DFT results

Q: What does r2SCAN give for CaTaO2N (calcium tantalum oxynitride) in Pmc21, No. 26 (at 300 K)?
A: The cutoff frequency for 50% of the phonon heat transport is 68 cm-1 and the cutoff frequency for 90% of the phonon heat transport is 359 cm-1.

Task: estimate the r²SCAN with HSE06 band edges result for a Tl atom occupying a Pb lattice site (Tl(Pb)) in Pb5ZrTi4O15 (PZT 20/80) in Cmm2, No. 35 (site 2a at 0 0 0, in the growth that favours it most) (remark: further charges may be stable).
Answer: formation energy (EF = Eg/2) 0.00 eV

Q: What does r²SCAN+U give for KNi(SeO4)2 in P-1?
A: The elastic constant C44 is 20.4 GPa, the elastic constant C55 is 18.3 GPa, the elastic constant C66 is 32.6 GPa, the elastic constant C14 is 2.6 GPa, the elastic constant C15 is 9.9 GPa and the elastic constant C16 is -11.8 GPa.

Task: estimate the r2SCAN result for Bi2NiO6 in P42/mnm, No. 136.
Answer: phonon mean-free-path at a normalised accumulated thermal conductivity of 0.5 at room temperature (Peierls–Boltzmann equation, r²SCAN) 52.2 nm and relative weight of four-phonon processes in the scattering of heat-conducting phonons at room temperature (r2SCAN Boltzmann transport) 6.6 %